Simulation summary

[r²SCAN shifted to the HSE06 gap] F2 I1 Pb1 Rb1 (Cmcm): RI (long-wavelength limit) = 1.89, optical dielectric constant = 3.56, refractive index n (λ = 589 nm) = 1.94, birefringence Δn at long wavelengths = 0.043, birefringence Δn at 589 nm = 0.049, Abbe coefficient = 21
[r²SCAN+rVV10 shifted to the HSE06 gap] C7H3Br2NO (P-1): photon energy hν at the 1 per micron onset of direct absorption = 4.34 eV, calculated optical absorption onset relative to Eg = 0.05 eV, photon energy hν at the 10 per micron onset of direct absorption = 4.38 eV, α_direct at λ = 589 nm = 0.00 per μm, η_max of an ideal 0.5 μm thick solar cell (direct transitions only) = 0.0 %
[HSE06] Ge1 P1 Pd5 (P4/mmm) (remark: without LO-TO splitting): ω_max(Γ) = 342 cm-1
[r²SCAN] Si(111) with a Pt3Pb overlayer: interfacial energy = -2.30 J m-2
[r²SCAN+U] LaFeO3 (lanthanum ferrite) (Imma): mh* (∥ a) = 0.53 m0, hole effective mass along the c axis = 0.76 m0, hole eff. mass (b direction) = 12 m0
[r²SCAN with HSE06 band edges] SrTiO3 (P4mm), Sr vacancy (remark: By its imaginary polar vibration the perfect crystal would distort at 0 K, and these numbers are for the undistorted form): (2+/+) CTL above the VBM = 0.39 eV, (2+/+) CTL below the CBM = 2.97 eV
[r²SCAN] TiTaO4 (Cmmm): V/N = 11.2 Å3/atom
[r²SCAN+rVV10] NpI3 (neptunium triiodide) (Cmcm): largest atomic magnetic moment = 3.86 μ_B, μ0M = 0.00 T